With DFT-r2SCAN, we obtain for Li$_3$CeY$_2$S$_6$ [C2/m] a nearest neighbours (Li–S) of 2.66 Å, a nearest neighbours (Y–S) of 2.74 Å and a nearest neighbours (Ce–S) of 2.83 Å.
With r2SCAN+rVV10, we obtain for La$_2$H$_2$I$_3$Cl [P3m1] a nearest neighbours (La–H) of 2.41 Å, a nearest neighbours (La–Cl) of 2.94 Å, a nearest neighbours (H–I) of 3.24 Å and a nearest neighbours (La–I) of 3.26 Å.
With DFT-r2SCAN, we obtain for NdIr$_2$Ge$_2$ [P4/nmm] a nearest neighbours (Ir–Ge) of 2.44 Å and a nearest neighbours (Nd–Ir) of 3.24 Å.
With r2SCAN+rVV10, we obtain for CH$_3$NH$_3$SnBr$_3$ [Pm] a nearest neighbours (N–H) of 1.03 Å, a nearest neighbours (H–C) of 1.09 Å, a nearest neighbours (H–Br) of 2.59 Å and a nearest neighbours (Sn–Br) of 2.76 Å.
With DFT-r2SCAN, we obtain for Ag$_{12}$AlSn$_3$ [P4/mmm] a nearest neighbours (Ag–Ag) of 2.85 Å, a nearest neighbours (Ag–Al) of 2.85 Å and a nearest neighbours (Ag–Sn) of 2.96 Å.
Calculations on Rb$_2$Li$_2$ZrTe$_4$ [C222] with r2SCAN+rVV10 yield a nearest neighbours (Zr–Te) of 2.73 Å, a nearest neighbours (Li–Te) of 2.80 Å and a nearest neighbours (Rb–Te) of 3.86 Å.
Calculations on Hf$_3$TiIr$_{12}$ [P4/mmm] with DFT-r2SCAN yield a nearest neighbours (Ir–Ir) of 2.71 Å, a nearest neighbours (Ti–Ir) of 2.71 Å and a nearest neighbours (Hf–Ir) of 2.77 Å.
With DFT-r2SCAN, we obtain for Ag$_{10}$Ge$_4$O$_{13}$ [P$\bar{1}$] a nearest neighbours (Ge–O) of 1.72 Å and a nearest neighbours (Ag–O) of 2.14 Å.
With DFT-r2SCAN, we obtain for La$_5$Ru$_2$Bi [I4/mcm] a nearest neighbours (La–Ru) of 2.54 Å and a nearest neighbours (La–Bi) of 3.52 Å.
Calculations on K2AuAsI6 [R3] with r2SCAN+rVV10 yield a nearest neighbours (Au–I) of 2.69 Å, a nearest neighbours (As–I) of 2.74 Å and a nearest neighbours (K–I) of 3.47 Å.
Calculations on K$_3$Ca$_2$HfO$_6$ [C2/m] with DFT-r2SCAN yield a nearest neighbours (Hf–O) of 2.12 Å, a nearest neighbours (Ca–O) of 2.37 Å and a nearest neighbours (K–O) of 2.68 Å.
With r2SCAN+rVV10, we obtain for C$_{12}$H$_{11}$N$_3$O [P2$_1$] a nearest neighbours (H–N) of 1.01 Å, a nearest neighbours (C–H) of 1.08 Å, a nearest neighbours (O–N) of 1.26 Å, a nearest neighbours (N–N) of 1.28 Å and a nearest neighbours (C–N) of 1.37 Å.